compound & symmetry & functional & electronic density of states at the Fermi level N(E$_F$) [per eV per atom] \\
\hline
CuNiSeS & R3m & r2SCAN & 0.69 \\
intermetallic Y$_3$RhAl$_3$Sn$_2$ & P-62m & r2SCAN & 0.26 \\
NiRuCuSi (nickel ruthenium copper silicide) & F-43m & r2SCAN & 0.44 \\
intermetallic Ca$_2$Pd$_2$Zn$_3$ & C2/m & r2SCAN & 0.44 \\